{"compound": "TaN/ZnTe(110) interface", "method": "r2SCAN with HSE06 band edges", "remark": "this method failed a lab check: a barrier's change between two contacts on one III–V crystal; this method failed a lab check: a barrier's change between two nitrides or other such compounds on Si or Ge", "electron injection barrier [eV]": 0.92, "hole injection barrier [eV]": 1.04}
{"compound": "tetragonal MgF2(110) with a B2 NdHg(110) overlayer", "method": "r2SCAN+rVV10 with HSE06 band edges", "remark": "this method failed a lab check: a barrier's change between two metals on one substrate; 4f levels left out", "electron injection barrier [eV]": 2.04, "hole injection barrier [eV]": 7.59}
{"compound": "orthorhombic Ba2PdF6(100) with a rutile-type RuO2(110) overlayer", "method": "r2SCAN+rVV10 with HSE06 band edges", "remark": "this method failed a lab check: a barrier's change between two metals on one substrate", "electron injection barrier [eV]": 1.70, "hole injection barrier [eV]": 2.32}
{"compound": "LaC2/GaN(000-1) interface", "method": "r2SCAN with HSE06 band edges", "remark": "this method failed its lab check", "electron injection barrier [eV]": 0.47, "hole injection barrier [eV]": 2.68}